V2CAs (P63/mmc)
functional: revPBE
cell volume V: 96.64 Å³
number of atoms in the cell: 8
volume per atom: 12.08 Å³

Sn2Ni3Co (P-3m1)
functional: PET-OMat-S (machine-learned potential)
volume of the unit cell (Z = 1): 83.31 Å³

Ga2PdO5 (C2/c)
functional: r²SCAN
volume of the conventional unit cell: 327.7 Å³
number of atoms in the cell: 32

PtBe12 (I4/mmm)
functional: AM05
unit cell volume: 216.9 Å³
number of formula units Z: 2

InBi (P4/nmm)
functional: r²SCAN
unit-cell volume: 126.0 Å³
number of formula units Z: 2

Mg4CsP2As (P4/mmm)
functional: r²SCANh
volume of the unit cell (Z = 1): 207.0 Å³

C7H9N (Fdd2)
functional: rVV10
volume of the unit cell (136 atoms): 1214 Å³
volume per atom: 8.928 Å³

Mg2Cd2STe3 (P3m1)
functional: SCAN
unit cell volume: 250.7 Å³
number of formula units Z: 1
volume per atom: 31.34 Å³

Nd4PbSrO8 (Amm2)
functional: GGA-PBE
unit-cell volume: 469.4 Å³
number of formula units Z: 2

Zr4H7O (P-43m)
functional: MACE-MPA-0 (machine-learned potential)
conventional cell volume (Z = 1): 115.1 Å³

Al3Ni2Co3Ti2 (P4mm)
functional: GGA-PBEsol
unit cell volume: 119.8 Å³
number of formula units Z: 1

RbBiNiCl6 (P312)
functional: r²SCAN+U+rVV10
volume of the conventional unit cell: 273.9 Å³
number of atoms in the cell: 9

Sc10Ge3Sb3 (P-62m)
functional: r²SCAN
unit cell volume: 343.8 Å³
number of formula units Z: 1

Cu2LaGe2 (I4/mmm)
functional: r²SCAN
unit cell volume (Z = 2): 180.8 Å³
volume per atom: 18.08 Å³

Ga5Mg5SrBa4Na5Se20 (P1)
functional: r²SCAN
cell volume V: 1105 Å³
number of formula units Z: 1

NiCo2W (P4/mmm)
functional: MACE-MPA-0 (machine-learned potential)
cell volume V (Z = 1): 46.71 Å³

Ta2ZrSi9C12 (P31m)
functional: GFN1-xTB (tight binding)
unit-cell volume: 290.7 Å³
number of atoms in the cell: 24

ZrPtGe (P63mc)
functional: DFT-LDA
unit cell volume: 103.4 Å³
number of formula units Z: 2

Ag4ScMg3 (P4/mmm)
functional: MACE-MPA-0 (machine-learned potential)
unit-cell volume: 153.1 Å³
number of atoms in the cell: 8

TiGeTe (P4/nmm)
functional: HSE
volume of the conventional unit cell: 114.3 Å³
number of atoms in the cell: 6

PdO2F (C2221)
functional: GGA-PBEsol
unit-cell volume: 182.9 Å³
number of atoms in the cell: 16

Ir8Pd3Hg3ZnGa3Al6 (Pmm2)
functional: r²SCAN
volume of the conventional unit cell (Z = 1): 356.9 Å³

Ga2In2TeSe5 (Cm)
functional: HSE06+D3(BJ)
unit-cell volume: 509.8 Å³
number of atoms in the cell: 20

CdGaSbSe (R3m)
functional: GGA-PBEsol
unit cell volume (hexagonal axes): 338.9 Å³
number of formula units Z: 3

L12 In3Sc
functional: GGA-PBEsol
cell volume (4 atoms): 88.14 Å³
volume per atom: 22.04 Å³

HgMnCl2 (C2/m)
functional: SevenNet-0 (machine-learned potential)
remark: doubtful: it relaxed to a cell whose proportions differ from the given one's by over 8%
volume of the conventional unit cell: 248.2 Å³
number of atoms in the cell: 8

VCu2LiS4 (P-42m)
functional: r²SCAN+rVV10
volume of the unit cell (8 atoms): 165.8 Å³
volume per atom: 20.72 Å³

Na2BeS2 (Ibam)
functional: r²SCAN+rVV10
unit cell volume: 361.4 Å³
number of atoms in the cell: 20
volume per atom: 18.07 Å³

B1 HfC
functional: PW91
volume of the conventional unit cell: 101.0 Å³
number of atoms in the cell: 8

Al (Fm-3m)
functional: GGA-PBE
unit cell volume: 66.05 Å³
number of atoms in the cell: 4
volume per atom: 16.51 Å³

GaYO3 (Pnma)
functional: r²SCAN+rVV10
volume of the conventional unit cell (20 atoms): 244.8 Å³
volume per atom: 12.24 Å³

ZrHfO4 (Cmmm)
functional: HSE
conventional cell volume (12 atoms): 150.9 Å³